First-principles data

Q: What does r2SCAN+rVV10 give for AgIn2Te4 (I-4)?
A: The D(EF) with spin-orbit interaction is 0.57 per eV per atom.

Task: estimate the r²SCAN result for Ru2GaSb (Fm-3m, #225).
Answer: D(EF) with spin-orbit interaction 0.14 per eV per atom

Task: estimate the r²SCAN result for Hf4FeNi (I422, #97).
Answer: D(EF) with spin-orbit interaction 0.96 per eV per atom and cohesive energy per atom with spin-orbit coupling (SOC) 5.71 eV per atom

Task: estimate the r²SCAN result for Pd2InTe (P21/c, #14).
Answer: D(EF) with spin-orbit interaction 0.28 per eV per atom

Q: What does r²SCAN give for Mg14NbSb (Amm2, #38)?
A: The D(EF) with spin-orbit interaction is 0.40 per eV per atom.

Q: What does r²SCAN give for V3WMo3 (P21/m, #11)?
A: The D(EF) with spin-orbit interaction is 0.57 per eV per atom.

Task: estimate the r²SCAN result for Sr3Au2Sn (P4/mmm, #123).
Answer: D(EF) with spin-orbit interaction 0.56 per eV per atom

Task: estimate the r²SCAN result for Co4RhIr3 (C2/m, #12).
Answer: D(EF) with spin-orbit interaction 1.06 per eV per atom and cohesive energy per atom with spin-orbit coupling (SOC) 5.31 eV per atom

Task: estimate the r²SCAN result for Ru5Pt (Amm2, #38).
Answer: D(EF) with spin-orbit interaction 0.75 per eV per atom and cohesive energy per atom with spin-orbit coupling (SOC) 5.94 eV per atom

Task: estimate the r2SCAN+rVV10 result for Sn3P4 (R-3m).
Answer: D(EF) with spin-orbit interaction 0.21 per eV per atom

Q: What does r²SCAN give for Ba2Au6AlGe (Immm, #71)?
A: The D(EF) with spin-orbit interaction is 0.31 per eV per atom.

Task: estimate the r²SCAN result for Pd9Bi2Te (P4/mmm, #123).
Answer: D(EF) with spin-orbit interaction 0.83 per eV per atom

Task: estimate the r²SCAN result for LaAuGa3 (I4mm, #107).
Answer: D(EF) with spin-orbit interaction 0.26 per eV per atom

Task: estimate the r²SCAN result for Y3IrGa5 (P-62m, #189).
Answer: D(EF) with spin-orbit interaction 0.29 per eV per atom

Task: estimate the r²SCAN result for HfTa4Mo (C2/m).
Answer: D(EF) with spin-orbit interaction 1.16 per eV per atom

Q: What does r²SCAN give for NiCu2Au (I4/mmm)?
A: The D(EF) with spin-orbit interaction is 0.49 per eV per atom.

Task: estimate the r²SCAN result for Mg2Ag3Au4 (C2/m, #12).
Answer: D(EF) with spin-orbit interaction 0.24 per eV per atom

Task: estimate the r2SCAN+rVV10 result for La6PtAs2 (P-62m).
Answer: D(EF) with spin-orbit interaction 0.79 per eV per atom

Task: estimate the r²SCAN result for Hf5NbSi4 (P4/m, #83).
Answer: D(EF) with spin-orbit interaction 0.53 per eV per atom and cohesive energy per atom with spin-orbit coupling (SOC) 6.36 eV per atom

Task: estimate the r²SCAN result for MgPt2Zn3Si2 (P3m1).
Answer: D(EF) with spin-orbit interaction 0.22 per eV per atom and cohesive energy per atom with spin-orbit coupling (SOC) 3.66 eV per atom

Task: estimate the r²SCAN result for Ba8PdPt2In (P2/m).
Answer: D(EF) with spin-orbit interaction 0.53 per eV per atom

Q: What does r²SCAN give for ordered Sr0.5Ca0.5Sn3 (P4/mmm, #123)?
A: The D(EF) with spin-orbit interaction is 0.25 per eV per atom.

Q: What does r²SCAN give for SrAgSn (P-6m2, #187)?
A: The D(EF) with spin-orbit interaction is 0.27 per eV per atom.

Task: estimate the r²SCAN result for Mg3Au12In (P4/mmm, #123).
Answer: D(EF) with spin-orbit interaction 0.31 per eV per atom